Computed values

Ba4InBi4 [P42/nmc]
functional: r²SCAN
total moment μ$_{tot}$: 0.00 μB per formula unit

LuCoB$_2$ [Pnma]
functional: r²SCAN
total moment μ$_{tot}$: 0.00 μB per formula unit

Ca$_3$Zn$_2$P$_2$H$_4$ [I4/mmm]
functional: PBE
total moment μ$_{tot}$: 0.00 μB per formula unit

MnIrB [Pmc21]
functional: r²SCAN
total moment μ$_{tot}$: 0.46 μB per formula unit

Ca3Al2N4 [C2/c]
functional: r²SCAN
total moment μ$_{tot}$: 0.00 μB per formula unit

Nd1 Rb1 Te2 [#166]
functional: r2SCAN+rVV10
remark: 4f moments left out
total moment μ$_{tot}$: 0.00 μB per formula unit

CaIrO$_3$ (calcium iridate) [Cmcm]
functional: MS2
remark: in its own antiferromagnetic order
total moment μ$_{tot}$: 0.00 μB per formula unit

half-Heusler LiCdSb
functional: r²SCAN
total moment μ$_{tot}$: 0.00 μB per formula unit

CoFe$_2$TcO$_6$ [R3]
functional: r2SCAN+U
total moment μ$_{tot}$: 4.0 μB per formula unit

InGaF$_6$ [Pn$\bar{3}$]
functional: r²SCAN
total moment μ$_{tot}$: 0.00 μB per formula unit

CsZn2AlTe4 [P2]
functional: r²SCAN
total moment μ$_{tot}$: 0.00 μB per formula unit

alpha-Li2IrO3 [C2/m]
functional: r²SCAN
total moment μ$_{tot}$: 0.00 μB per formula unit

Zr$_8$B$_6$N$_4$Te [P$\bar{6}$m2]
functional: r²SCAN
total moment μ$_{tot}$: 0.00 μB per formula unit

IrGa$_2$ [Fm$\bar{3}$m]
functional: r²SCAN
total moment μ$_{tot}$: 0.00 μB per formula unit

BaCaRh$_2$O$_8$ [C2]
functional: HSE06
remark: another spin order may be lower
total moment μ$_{tot}$: 2.00 μB per formula unit

NaHoS$_2$ [R$\bar{3}$m]
functional: PBEsol
remark: not the ground state
total moment μ$_{tot}$: 4.0 μB per formula unit